First-principles data

DFT (r2SCAN) predicts that amorphous Zr67W33 (remark: a learned potential made the glass; some cells are partly ordered; not converged) has a thermoelectric power at 300 K of 1.4 uV/K.